According to r²SCAN+U, U5O12Cl in Pmma has a formation energy relative to the convex hull of 0.0 meV atom⁻¹ and a ρ_calc of 8.07 g/cm³. At the r²SCAN+rVV10 level, In2ThBr6 in C2/c shows a formation energy relative to the convex hull of 0.0 meV atom⁻¹, a cohesive energy per atom of 3.71 eV per atom, a ρ_calc of 5.49 g/cm³ and a formation enthalpy with spin-orbit coupling of -1.423 eV per atom. According to r²SCAN+rVV10, CsAl(NH2)4 in P4/n has a formation energy relative to the convex hull of 0.0 meV atom⁻¹, a cohesive energy per atom of 3.63 eV per atom and a ρ_calc of 2.61 g/cm³. According to r²SCAN+rVV10, GdNpCl6 in No. 5 has a formation energy relative to the convex hull of 106 meV atom⁻¹, a cohesive energy per atom of 4.64 eV per atom, a ρ_calc of 3.99 g/cm³ and a formation enthalpy with spin-orbit coupling of -2.476 eV per atom. According to r²SCAN+U, Ag2CuPt2O6 in No. 12 has a formation energy relative to the convex hull of 12 meV atom⁻¹, a ρ_calc of 8.25 g/cm³ and a formation enthalpy with spin-orbit coupling of -0.612 eV per atom. At the DFT-r2SCAN level, Ca2MnH6 in No. 225 shows a formation energy relative to the convex hull of 0.0 meV atom⁻¹, a cohesive energy per atom of 2.90 eV per atom and a ρ_calc of 2.65 g/cm³. According to DFT-r2SCAN, AlNpO3 in No. 167 has a formation energy relative to the convex hull of 0.0 meV atom⁻¹, a cohesive energy per atom of 6.74 eV per atom, a ρ_calc of 9.78 g/cm³ and a formation enthalpy with spin-orbit coupling of -3.392 eV per atom. At the DFT-r2SCAN level, KYbP2O7·2H2O in No. 14 shows a formation energy relative to the convex hull of 16 meV atom⁻¹, a cohesive energy per atom of 4.80 eV per atom, a ρ_calc of 3.51 g/cm³ and a formation enthalpy with spin-orbit coupling of -2.186 eV per atom. At the DFT-r2SCAN level, K4O(NO2)2 in No. 68 shows a formation energy relative to the convex hull of 42 meV atom⁻¹, a cohesive energy per atom of 3.51 eV per atom and a ρ_calc of 2.11 g/cm³. At the r²SCAN+rVV10 level, C6H10N2Na2O10S2Zn in No. 14 shows a formation energy relative to the convex hull of 138 meV atom⁻¹, a cohesive energy per atom of 4.50 eV per atom and a ρ_calc of 2.22 g/cm³. According to r²SCAN+rVV10, Rb2ZnCrS4 in No. 70 has a formation energy relative to the convex hull of 67 meV atom⁻¹, a cohesive energy per atom of 3.53 eV per atom and a ρ_calc of 3.21 g/cm³. According to DFT-r2SCAN, Sr2ErCu2GaO7 in No. 46 (remark: 4f levels left out) has a formation energy relative to the convex hull of 2 meV atom⁻¹, a ρ_calc of 6.49 g/cm³ and a total mag. moment w/o 4f contribution of 0.00 μB per formula unit.